Calculations on rhombohedral SbAs (R-3m) with r²SCAN+D4 yield a G of 28 GPa and an E of 68 GPa. With DFT (r2SCAN), we obtain for monoclinic La7CoPt4 (Cm) a G of 14.5 GPa, an E of 40.1 GPa, a Poisson's ratio (μ) of 0.38, a crystallographic density Dx of 8.71 g/cm3, a bulk modulus −V(∂P/∂V) of 54.3 GPa and an elastic anisotropy (universal index) of 1.2. With DFT (r2SCAN), we obtain for rhombohedral Hf2Al4C5 (R-3m) a G of 143 GPa and an E of 346 GPa. With r²SCAN+rVV10, we obtain for monoclinic Ba2ZnSbP (P21/m) a G of 18.3 GPa, an E of 46.6 GPa, a Poisson's ratio (μ) of 0.27, a crystallographic density Dx of 4.87 g/cm3, a bulk modulus −V(∂P/∂V) of 32.7 GPa and an elastic anisotropy (universal index) of 0.74. With DFT (r2SCAN), we obtain for orthorhombic W2CrAl (Immm) a G of 131 GPa, an E of 328 GPa, a Poisson's ratio (μ) of 0.25, a crystallographic density Dx of 12.6 g/cm3, a bulk modulus −V(∂P/∂V) of 217 GPa and an elastic anisotropy (universal index) of 0.43. With DFT (r2SCAN), we obtain for monoclinic Zr4Pd3Au (Pm) a G of 32.1 GPa, an E of 89.6 GPa, a Poisson's ratio (μ) of 0.40, a crystallographic density Dx of 9.45 g/cm3, a bulk modulus −V(∂P/∂V) of 139 GPa and an elastic anisotropy (universal index) of 2.7. Calculations on trigonal SrRu2O6 (P-31m) with DFT (r2SCAN) yield a G of 43 GPa and an E of 113 GPa. With r²SCAN+rVV10, we obtain for triclinic C28H30MnN6O8S2 (P-1) a G of 4.4 GPa, an E of 12.0 GPa, a Poisson's ratio (μ) of 0.36, a crystallographic density Dx of 1.53 g/cm3, a bulk modulus −V(∂P/∂V) of 12.9 GPa and an elastic anisotropy (universal index) of 4.6. With r²SCAN+rVV10, we obtain for monoclinic SiSe (C2) a G of 10.4 GPa, an E of 27.3 GPa, a Poisson's ratio (μ) of 0.32, a crystallographic density Dx of 3.39 g/cm3, a bulk modulus −V(∂P/∂V) of 18.7 GPa and an elastic anisotropy (universal index) of 12. Calculations on tetragonal Ca5Pd4Ag (P4/mmm) with DFT (r2SCAN) yield a G of 25.6 GPa, an E of 66.5 GPa, a Poisson's ratio (μ) of 0.30, a crystallographic density Dx of 5.49 g/cm3, a bulk modulus −V(∂P/∂V) of 55.9 GPa and an elastic anisotropy (universal index) of 0.00. Calculations on BaAg2Zn3 (P6/mmm) with DFT (r2SCAN) yield a G of 20 GPa and an E of 53 GPa. Calculations on cubic Ru2GaGe (Fm-3m) with DFT (r2SCAN) yield a G of 88.1 GPa, an E of 235 GPa, a Poisson's ratio (μ) of 0.33, a crystallographic density Dx of 10.6 g/cm3, a bulk modulus −V(∂P/∂V) of 232 GPa and an elastic anisotropy (universal index) of 0.40.